Compound; Symmetry; Functional; Result
trigonal Pb₃P₂As₄I₄; P3m1; AM05; "cell volume (Z = 1) 508.7 Å³; volume per atom 39.13 Å³"
Hf3IrAu2Al3; P3m1; r²SCAN; unit cell volume (9 atoms) 157.9 Å³
monoclinic Sb₂S₃; P2₁/m; r²SCAN+D3(BJ); unit-cell volume (Z = 2) 250.1 Å³
triclinic CoSc₄AlNb₆O₂₄; P-1; r²SCAN; "volume of the unit cell 799.9 Å³; number of formula units Z 2"
hexagonal CrRu₃; P6₃/mmc; LDA; "volume of the conventional unit cell 101.2 Å³; number of atoms in the cell 8"
orthorhombic ScMgGa₂; Cmcm; r²SCAN; "unit cell volume 310.9 Å³; number of formula units Z 4"
orthorhombic Cu₃VSeS₃; Cmc2₁; r²SCAN+rVV10; "volume of the unit cell 624.3 Å³; number of formula units Z 4"
rhombohedral Rh₂Pd₃; R-3m; SG4; unit-cell volume (hexagonal axes, 15 atoms) 211.4 Å³
Mn2NiAl3; P4/mmm; SevenNet-0 (machine-learned potential); "conventional cell volume 77.13 Å³; number of formula units Z 1; volume per atom 12.85 Å³"
orthorhombic VAl; Cmcm; r²SCAN-L; "unit cell volume 113.2 Å³; number of atoms in the cell 8; volume per atom 14.15 Å³"
CuHg2GaSe4; Ama2; r²SCAN; "volume of the unit cell 812.7 Å³; number of formula units Z 4"
hexagonal LaPo; P-6m2; r²SCAN+rVV10; "conventional cell volume (Z = 1) 73.02 Å³; volume per atom 36.51 Å³"